First-principles data

formula; space group; functional; remark; result
Mg2PdCu; P4/mmm; DFT-r2SCAN; -; "cell volume V 62.04 Å³; number of atoms in the cell 4"
Ba2NiSi3; P-62m; DFT-r2SCAN; -; cell volume V (Z = 3) 439.9 Å³
La2Hf2O5Se2; I4/mmm; DFT-r2SCAN; -; "cell volume V 408.8 Å³; number of formula units Z 2; volume per atom 18.58 Å³"
diamond cubic Sn; -; DFT-PBE; -; "cell volume V (8 atoms) 293.2 Å³; volume per atom 36.65 Å³"
FeO₃F₂; P6₃/mmc, No. 194; DFT-r2SCAN; -; "cell volume V 174.7 Å³; number of formula units Z 2"
antiperovskite Sc₃BIn; -; DFT (LDA); -; cell volume V (5 atoms) 95.96 Å³
Na6Cu3MnTi2O12; C2/m; r²SCAN+U; -; cell volume V (48 atoms) 503.0 Å³
FeAlSi; Fddd, No. 70; DFT-r2SCAN; -; "cell volume V 629.3 Å³; number of formula units Z 16"
KLuBeS₃; Cmcm, No. 63; r²SCAN+rVV10; -; "cell volume V (Z = 4) 529.9 Å³; volume per atom 22.08 Å³"
La₄FeCo₃Si₄; I4̄2m, No. 121; SevenNet-l3i5 (machine-learned potential); -; cell volume V (Z = 2) 490.8 Å³
CaPbZr₂O₆; Imm2, No. 44; DFT (LDA); -; cell volume V (20 atoms) 263.2 Å³
GeGa2Sb2S7; P3m1; r²SCAN+rVV10; -; "cell volume V 253.3 Å³; number of atoms in the cell 12"
Sc₂Br₄ICl; Cm, No. 8; HSE06+D3; -; "cell volume V 523.0 Å³; number of atoms in the cell 16"
Y₄AsN₃; Pm3̄m, No. 221; DFT-PBEsol; -; "cell volume V 135.1 Å³; number of formula units Z 1"
KNaCu₂C₄; P4/mmm, No. 123; DFT-PBEsol; -; cell volume V (16 atoms) 317.8 Å³
In₃P₂As; P3m1, No. 156; MACE-MPA-0 (machine-learned potential); -; cell volume V (Z = 1) 165.8 Å³
Zr₅Cu₃; P4/mmm, No. 123; DFT-PBEsol; -; cell volume V (Z = 1) 145.9 Å³
PdAgZnGa; F-43m; PET-OMat-S (machine-learned potential); -; "cell volume V 249.5 Å³; number of formula units Z 4"
Ag₂MgSiSe₃S; Pc, No. 7; DFT-r2SCAN; -; cell volume V (16 atoms) 388.5 Å³
Cr2P3TeO12; Cc; r²SCAN+U; -; cell volume V (Z = 4) 911.5 Å³
Au₄In₄Te₇Se; Cm, No. 8; GAM; -; "cell volume V (32 atoms) 1239 Å³; volume per atom 38.73 Å³"
InGaB₂P₄; P1, No. 1; DFT-r2SCAN; -; cell volume V (24 atoms) 401.7 Å³
FePt6Cu; P4/mmm; DFT-HSE06; doubtful; cell volume V (8 atoms) 116.3 Å³
HfZrS₄; P3̄m1, No. 164; MACE-MPA-0+D3(BJ) (machine-learned potential); -; "cell volume V 131.0 Å³; number of atoms in the cell 6; volume per atom 21.83 Å³"